Hf2TaNbN4 (#25) by PBEsol => volume of the conventional unit cell 87.22 Å³, number of atoms in the cell 8, volume per atom 10.90 Å³
BeCd5Te6 (#156) by PET-MAD-S 1.6 (machine-learned potential) => unit-cell volume (12 atoms) 396.8 Å³, volume per atom 33.06 Å³
TiCoSi (F-43m) by PBEsol => cell volume V 167.1 Å³, number of atoms in the cell 12
Sr2Ni3 (#164) by OFR2 => unit cell volume 122.3 Å³, number of formula units Z 1